{"formula": "CuLuS₃Sr", "sg": "Cmcm, orthorhombic", "case": "N_S, Wyckoff position 4c at (0, 0.93, 0.25)", "xc": "r2SCAN with HSE06 band edges", "remark": "further charges may be stable", "number of unpaired electrons in the 0 charge state": 1, "number of unpaired electrons in the -1 charge state": 0.00}
{"formula": "AlGeSe3", "sg": "P-31m", "case": "at 300 K", "xc": "r2SCAN+rVV10", "cutoff frequency for 50% of the phonon heat transport [1/cm]": 46, "cutoff frequency for 90% of the phonon heat transport [1/cm]": 87}
{"formula": "IrO₁₂Sc₆", "sg": "R3̄, rhombohedral", "case": "temperature: 600 K", "xc": "r²SCAN", "cutoff frequency for 50% of the phonon heat transport [1/cm]": 69, "cutoff frequency for 90% of the phonon heat transport [1/cm]": 267}
{"formula": "ScWC2", "sg": "I41/amd", "xc": "r²SCAN", "cell volume per atom [Å³/atom]": 11}
{"formula": "C2H18CdN2O12S2", "sg": "P-1", "xc": "r2SCAN+rVV10", "theoretical smallest direct band-gap energy E_g,dir [eV]": 5.52}
{"formula": "platinum diselenide", "case": "Cl_Se in a sheet, doped with 7.14% chlorine", "xc": "HSE", "remark": "doubtful", "work function φ [eV]": 4.5}
{"formula": "DyF₇Sn", "sg": "P2₁, monoclinic", "xc": "r²SCAN", "electron effective mass m_n* (density of states) [m_e]": 0.77, "conduction-band effective DOS at 300 K [per cm³]": 1.7e+19, "E_CB2 − E_CB1 [eV]": 0.87, "hole mass [m_e]": 19, "density-of-states mass m_d* for holes [m_e]": 18, "300 K effective density of valence-band states N_V [per cm³]": 1.9e+21}
{"formula": "Sr3PdAs4", "sg": "Immm", "xc": "PET-OMAD-S (machine-learned potential)", "softest optical mode frequency at q = 0 (negative if unstable) [1/cm]": 50.33}
{"formula": "AsCa₂MgSb", "sg": "Cmc2₁, orthorhombic", "case": "temperature: 300 K", "xc": "r2SCAN+rVV10", "cutoff frequency for 50% of the phonon heat transport [1/cm]": 46, "cutoff frequency for 90% of the phonon heat transport [1/cm]": 114}
{"formula": "pyrochlore O₇V₂Y₂", "case": "neutral Va_Y, Y-rich growth conditions", "xc": "r2SCAN+U", "total magnetic moment change ΔM [Bohr magnetons]": -3}
{"formula": "Mn6Co5Ge", "sg": "Cmmm", "xc": "r²SCAN", "remark": "metallic, and in good metals electrons carry most of the heat", "K/G": 1.04, "compressional wave velocity [km s⁻¹]": 5.47, "transverse elastic wave velocity v_t [km s⁻¹]": 3.54, "Debye velocity [km s⁻¹]": 3.89, "Debye temperature θ_D [K]": 504, "theoretical minimum κ_L [W/(m K)]": 1.3}
{"formula": "Cl₂HgO₂Pb₂", "sg": "C2/m, monoclinic", "case": "positive charge carriers (holes)", "xc": "r2SCAN + SOC", "S at carrier concentration 1e+18 cm⁻³ and T = 300 K [uV/K]": 494, "S at carrier concentration 1e+19 cm⁻³ and T = 300 K [uV/K]": 300, "S at carrier concentration 1e+20 cm⁻³ and T = 300 K [uV/K]": 132, "S at carrier concentration 1e+21 cm⁻³ and T = 300 K [uV/K]": 47}